Computed values

C₁₇H₁₅N₇O (space group #2) / r2SCAN+rVV10 / electron density of states mass 6.0 m_e / effective density of conduction states at 300 K 3.7e+20 per cm³ / distance to the next conduction band 0.08 eV / hole mass 4.4 m_e / hole density of states mass 9.4 m_e / effective density of valence states at 300 K 7.2e+20 per cm³
BiAlO3 (space group Pcca) / r²SCAN / highest polar longitudinal frequency 842 cm-1
Sr₈In₂Al (space group #71) / r²SCAN / density 3.63 g/cm³
Pm-3m YZn(100) on Pnma Cr3C2(001) / r2SCAN+rVV10 / work of separation 3.30 J/m² / shortest distance across 2.16 Å / contact potential -0.49 eV
MnP-type PtGe / HSE / lowest optical phonon at the zone centre (negative if imaginary) 45.98 cm⁻¹
Ni₈SbAs₂ (space group #12) / r²SCAN / resistivity times mean free path along worst axis 21.8 ×10⁻¹⁶ Ω m²
Na₂RhF₆ (space group #136) / r²SCAN / electron density of states mass 27 m_e / effective density of conduction states at 300 K 3.5e+21 per cm³ / distance to the next conduction band of its spin 0.00 eV / hole density of states mass 25 m_e / effective density of valence states at 300 K 3.1e+21 per cm³ / distance to the next valence band of its spin 0.00 eV
ScIn3S6 (space group Pm), neutral Sc vacancy / r2SCAN+rVV10 / change of the net moment by a vacancy 0.00 μB
NaZnP (space group #129), small electron polaron / r²SCAN (remark: no self-trapped carrier was found) / trapping energy 0.00 eV
Mg₃O₂(SeO₃) (space group #2) / r2SCAN+rVV10 / volume 10.5 Å³ per atom
BaRhGeSi₂ (space group #107) / AM05 / calculated band gap 0.00 eV
Ba on GaP(001) / r2SCAN with HSE06 band edges (remark: this method failed a lab check: a barrier's change between two contacts on one III–V crystal; this method failed a lab check: a barrier's change between two nitrides or other such compounds on Si or Ge) / electron barrier 1.23 eV / hole barrier 1.01 eV
HgCdTe (Hg fraction 0.25)/CdTe grown on CdTe(001) / HSE06+SOC / electron barrier from the first layer into the second 0.325 eV / hole barrier from the first layer into the second 0.136 eV / calculated first layer's gap 0.805 eV / calculated second layer's gap 1.27 eV
Rb3AcU2O9 (space group P-3m1) / r²SCAN / distance to the next valence band 0.00 eV
V₂Si₂O₇ (space group #2), at 300 K / r2SCAN+U / lattice thermal conductivity (a) 7.4 W/(m K) / lattice thermal conductivity (b) 7.3 W/(m K) / lattice thermal conductivity (c) 7.5 W/(m K)
BaPd₂Pt (space group #166) / r²SCAN / bulk modulus 103 GPa